DFT results

With DFT-PBEsol, we obtain for boron suboxide (space group R-3m, rhombohedral) (biaxial ε∥ = -3%, (0001) plane) a strain-induced change in total energy of 31.19 meV atom⁻¹ and a mean biaxial stress (tension positive) of -23.62 GPa.